Simulation summary

Task: estimate the GGA-PBEsol result for orthorhombic InCuMg2Ba in Fmm2.
Answer: cell volume (Z = 4) 519.2 Å³ and volume per atom 25.96 Å³

Task: estimate the r²SCAN+rVV10 result for trigonal Sn6Cu9Sb2 in P-3m1.
Answer: conventional cell volume 313.3 Å³, number of atoms in the cell 17 and volume per atom 18.43 Å³

Q: What does HSEsol give for orthorhombic Cs2TeO4 in Pnma?
A: The volume of the unit cell is 652.7 Å³ and the number of atoms in the cell is 28.

Task: estimate the GGA-PBEsol result for orthorhombic YbF3.
Answer: unit cell volume 189.7 Å³ and number of atoms in the cell 16

Task: estimate the r²SCAN result for CaCu5-type YFe5 in P6/mmm.
Answer: cell volume 89.94 Å³ and number of atoms in the cell 6

Task: estimate the HISS result for Hg3Ag in Cmmm.
Answer: conventional cell volume (8 atoms) 177.7 Å³

Q: What does EAM (force field) give for B11 AgZr (remark: doubtful: it relaxed to a cell whose proportions differ from the given one's by over 8%)?
A: The cell volume (4 atoms) is 81.41 Å³.

Q: What does r²SCAN give for ScTiNiIr in F-43m?
A: The volume of the unit cell is 243.0 Å³ and the number of formula units Z is 4.

Task: estimate the r²SCAN result for monoclinic ZrCuLaN2 in Pm.
Answer: unit cell volume 1131 Å³ and number of atoms in the cell 80

Q: What does r²SCAN give for orthorhombic ZnPd3Ba3 in Cmcm?
A: The unit cell volume is 780.1 Å³ and the number of formula units Z is 4.

Q: What does r²SCAN give for Al4SbPS3 in P-6m2?
A: The conventional cell volume (Z = 1) is 186.2 Å³.

Q: What does r²SCAN give for trigonal WCs2O3S in P-3?
A: The cell volume V (14 atoms) is 378.0 Å³ and the volume per atom is 27.00 Å³.

Task: estimate the PET-OMat-S+D3(BJ) (machine-learned potential) result for rhombohedral MoSeTe in R3m.
Answer: cell volume V (hexagonal axes) 195.4 Å³ and number of atoms in the cell 9

Q: What does PBE0 give for hexagonal NbSi2?
A: The unit cell volume is 129.5 Å³ and the number of atoms in the cell is 9.

Q: What does PET-OMat-S (machine-learned potential) give for orthorhombic NiTaB in Cmcm?
A: The unit cell volume is 134.2 Å³, the number of formula units Z is 4 and the volume per atom is 11.18 Å³.

Task: estimate the r²SCAN result for Sc17CrIr6O36 in P1.
Answer: volume of the conventional unit cell (60 atoms) 698.4 Å³

Task: estimate the r²SCAN+rVV10 result for cubic HgMg3Po4 in P-43m.
Answer: unit-cell volume (8 atoms) 294.4 Å³

Q: What does GGA-PBEsol give for orthorhombic HfSiC2 in Pmc2_1?
A: The unit cell volume is 100.5 Å³ and the number of atoms in the cell is 8.

Q: What does r²SCAN give for tetragonal Co2VTiAs2 in P-4m2?
A: The cell volume V (Z = 1) is 84.99 Å³ and the volume per atom is 14.16 Å³.

Q: What does r²SCAN give for orthorhombic ZnCa6Si2 in Immm?
A: The conventional cell volume (Z = 4) is 1056 Å³ and the volume per atom is 29.32 Å³.

Task: estimate the r²SCAN result for half-Heusler SnNiHf in F-43m.
Answer: volume of the conventional unit cell (Z = 4) 223.7 Å³

Task: estimate the GGA-PBE result for Hg5Se2Te3 in I-4m2.
Answer: unit cell volume 689.6 Å³ and number of formula units Z 2

Task: estimate the PET-MAD-S 1.6 (machine-learned potential) result for Hf2TiNiSi4 in Pm.
Answer: cell volume 123.7 Å³ and number of formula units Z 1

Task: estimate the RPBE result for orthorhombic GaIn2AsSb2 in Imm2.
Answer: cell volume V 402.1 Å³, number of formula units Z 2 and volume per atom 33.51 Å³

Task: estimate the r²SCAN result for hexagonal Zn3PtRhNa in P6/mmm.
Answer: conventional cell volume 202.2 Å³ and number of formula units Z 2

Task: estimate the SevenNet-l3i5 (machine-learned potential) result for orthorhombic TiSrO3 in Amm2.
Answer: unit cell volume 123.7 Å³ and number of formula units Z 2

Q: What does GGA-PBEsol give for tetragonal NbAlCa2O6 in I4/m?
A: The cell volume (Z = 2) is 220.3 Å³.

Q: What does GGA-PBEsol give for B2 AgSc?
A: The conventional cell volume (2 atoms) is 38.71 Å³ and the volume per atom is 19.36 Å³.

Task: estimate the r²SCAN result for triclinic Zn2Cu3Cd3Ba8 in P1.
Answer: volume of the conventional unit cell 580.5 Å³, number of atoms in the cell 16 and volume per atom 36.28 Å³

Task: estimate the HSE06 result for tetragonal CdMgSSe in P4/mmm.
Answer: unit cell volume 82.22 Å³ and number of formula units Z 1

Task: estimate the r²SCAN result for tetragonal GaCo4 in I4/m (remark: doubtful).
Answer: cell volume (Z = 2) 114.0 Å³

Q: What does PET-OMat-S (machine-learned potential) give for orthorhombic TlAl2Ir3Mn3Ta3 in Imm2?
A: The unit cell volume is 357.2 Å³ and the number of atoms in the cell is 24.